DFT results

CaThBr₆ (space group Pmma); r2SCAN+rVV10; exfoliation energy normalised by in-plane area 14.7 meV/Å^2; energy cost per atom of exfoliating a layer 35 meV/atom; single-layer ionization energy (IE) 6.77 eV; monolayer electron affinity χ 4.14 eV
Ta₂Mo₂O₁₁ (space group R3̄m); r2SCAN+D4; exfoliation energy normalised by in-plane area 28.51 meV/Å^2